DFT results

* ErMnO3 [P63cm]: r2SCAN+U electric field gradient Vzz at Mn 1.22 ×10²¹ V/m², EFG asymmetry parameter η at the Mn site 0.22, modulus of the manganese nuclear quadrupole coupling e²Qq/h 9.72 MHz, maximum manganese nuclear quadrupole resonance (NQR) frequency 2.89 MHz
* tetragonal ScZrZnAl intermetallic [P4mm]: r2SCAN reflectivity at 450 nm 56 %, reflectivity at 550 nm 56 %, reflectivity at 633 nm 57 %, reflectivity at 650 nm 57 %
* Na3Mg6Sc(PO4)6 [R-3c]: r2SCAN, of the electrons alone, at long wavelengths refractive index n 1.667, n_max − n_min 0.047
* orthorhombic titanium oxide TiO₂ [Pbcn]: r2SCANh (remark: without LO-TO splitting) highest Γ-point phonon frequency 839 cm^-1; vs lab value: TiO2 (rutile, P42/mnm): highest zone-centre phonon 826 cm⁻¹ (single crystal, B2g mode)
* tetragonal manganese cobalt silicide Mn₂Co₅Si₁₂ [P4/mmm], neutral vacant manganese site (Va_Mn), Mn-rich growth conditions: r2SCAN E_form 0.08 eV
* hexagonal barium rhodium molybdenum oxide Ba₃Rh₂MoO₉ [P6₃/mmc], temperature: 600 K: r2SCAN upper cut-off frequency enclosing 50% of the integrated spectral thermal conductivity κ(ω) 67 cm^-1, upper cut-off frequency enclosing 90% of the integrated spectral thermal conductivity κ(ω) 228 cm^-1
* rhombohedral RaCN₂ [R3̄m]: r2SCAN distance to the convex hull 13 meV per atom, cohesion energy 5.51 eV atom⁻¹, theoretical density 4.99 g/cm^3, spin-orbit-corrected formation energy per atom -0.844 eV atom⁻¹
* cubic rubidium manganese vanadium fluoride Rb₂MnVF₆ [Fm3̄m]: r2SCAN+U distance to the convex hull 2 meV per atom, theoretical density 4.34 g/cm^3
* trigonal InAl₃Sb₂P₂ [P3m1]: HSE06 lowest Γ-point phonon frequency excluding acoustic modes (imaginary reported as negative) 43.23 cm^-1
* rhombohedral ordered In₀.₅Al₀.₅O [R3̄m]: HSE06 theoretical density 6.19 g/cm^3, formation energy with respect to competing phases 89 meV per atom
* triclinic CuFeBr₂I₂ [P1], (001) plane strained biaxially by +1%: HSE03 calculated E_gap 1.80 eV
* rhombohedral Cs₂Cd(SeO₃)₂ [R3̄m]: r2SCAN distance to the convex hull 0.0 meV per atom, cohesion energy 3.63 eV atom⁻¹, theoretical density 5.09 g/cm^3
* MnFe2 [C2/m]: r2SCAN net magnetization 0.00 Bohr magnetons per atom
* cubic calcium scandium oxide CaSc₂O₄ [Fd3̄m], cobalt substituting for scandium (Co_Sc): r2SCAN with HSE06 band edges (remark: further charges may be stable) number of unpaired spins in charge state +2 2, number of unpaired spins in charge state +1 1, number of unpaired spins in charge state 0 0.00, number of unpaired spins in charge state -1 3, number of unpaired spins in charge state -2 2
* rhombohedral ordered CdSe₀.₂S₀.₈ [R3m], lithium substituting for cadmium (Li_Cd), Wyckoff 3a (0, 0, 0.4), at the chemical potential limit that most favors the defect: r2SCAN+rVV10 with HSE06 band edges defect formation energy of the +1 charge state for EF at the valence band edge 1.33 eV, defect formation energy of the 0 charge state for EF at the valence band edge 1.03 eV, defect formation energy of the -1 charge state for EF at the valence band edge 1.17 eV
* tetragonal MoCrAl intermetallic [I4mm]: r2SCAN rigidity modulus 107 GPa, modulus of elasticity in tension 262 GPa, lateral contraction ratio ν 0.22, theoretical density 6.78 g/cm^3, bulk modulus 159 GPa, universal anisotropy index A^U 0.14
* kesterite Cu₂ZnSnSe₄ [I4̄], sulfur substituting for selenium (S_Se), site fraction 1/20: MACE-MPA-0 (machine-learned potential) substitution energy -0.09 eV
* orthorhombic scandium iridium silicide ScIrSi₂ [Pnma]: r2SCAN mean Bader charge on scandium atoms 1.57 e, mean Bader charge on iridium atoms -1.87 e, mean Bader charge on silicon atoms 0.15 e
* triclinic CuTeSe₃ [P1̄]: r2SCAN+rVV10 (remark: metallic, and in good metals electrons carry most of the heat) Pugh's ratio B/G 2.51, longitudinal sound velocity vL 2.50 km s⁻¹, transverse sound velocity 1.28 km s⁻¹, Debye velocity 1.43 km s⁻¹, Debye temperature TD 142 K, glass limit of κ_lat 0.31 W m-1 K-1
* orthorhombic K₂C₂O₄ [Pbam]: r2SCAN band gap pressure coefficient -43.3 meV/GPa, calculated volumetric deformation potential of the energy gap 1.53 eV, calculated aV (lowest direct gap) 1.53 eV, bulk modulus 35.4 GPa
* BaAl2Si2O8 [P-3]: r2SCAN ε∞ 2.49, ε_ion 4.82, refractive index n 1.58, n_max − n_min 0.007, normal-incidence reflectivity from ε∞ 0.050, αe 15.1 Å³ per formula unit; vs lab value: BaAl2Si2O8 (celsian, C2/c): refractive index 1.59 (at 589 nm, mean over optical directions), size of the birefringence 0.01 (at 589 nm)
* rhombohedral K₃Ag₃SbAs [R3m]: HISS calculated Eg^dir 2.011 eV, median of the energy distribution of optical transitions 3.821 eV
* monoclinic SrPdIn intermetallic [C2/m]: r2SCAN occupation n_4d per Pd atom 9.5, centre of gravity of the occupied Pd 4d states with respect to the Fermi energy -2.90 eV, occupation n_5s per In atom 1.4, centre of gravity of the occupied In 5s states with respect to the Fermi energy -5.33 eV, occupation n_5p per In atom 2.5, centre of gravity of the occupied In 5p states with respect to the Fermi energy -1.79 eV
* orthorhombic TaNi₂Rh intermetallic [Amm2]: r2SCAN electric field gradient Vzz at Rh 7.29 ×10²¹ V/m², EFG asymmetry parameter η at the Rh site 0.07
* Al9Y3N2 [P-3m1]: r2SCAN+D3(BJ) density of electronic states g(E) within roughly 0.4 eV on either side of the Fermi level 0.419 states/eV per atom
* cubic barium bismuth oxide Ba₃Bi₅O₁₂ [Ia3̄d], (211) facet: r2SCAN surface formation energy 0.30 J m-2
* tetragonal ScMg₂Rh intermetallic [I4/mmm]: r2SCAN average volume per atom 19.3 A^3/atom
* hexagonal molybdenum tantalum selenide MoTaSe₄ [P6̄m2]: LDA heat of formation -0.77 eV atom⁻¹
* triclinic barium tin vanadium fluoride BaSn₂VF₈ [P1̄]: HSE06 calculated minimum vertical gap between the valence and conduction bands 2.06 eV, bandgap calculated with spin–orbit coupling (SOC) 1.98 eV
* rhombohedral scandium bromide ScBr₃ [R3̄], temperature: 300 K: r2SCAN+rVV10 cubic force at classical thermal amplitudes (% of harmonic) 20, four-phonon share of heat-carrying phonon scattering in per cent 14, coherence contribution to lattice thermal conductivity in percent 6
* rhombohedral titanium osmium phosphide Ti₂Os₃P₂ [R3m]: PBEsol lowest Γ-point phonon frequency excluding acoustic modes (imaginary reported as negative) 101.9 cm^-1
* tetragonal barium platinum indium germanide BaPtIn₂Ge [I4mm]: r2SCAN Ba 5d partial density of states at the Fermi level per eV per Ba atom 0.40, Pt 5d partial density of states at the Fermi level per eV per Pt atom 0.24, In 5s partial density of states at the Fermi level per eV per In atom 0.097, In 5p partial density of states at the Fermi level per eV per In atom 0.33, Ge 4s partial density of states at the Fermi level per eV per Ge atom 0.029, Ge 4p partial density of states at the Fermi level per eV per Ge atom 0.40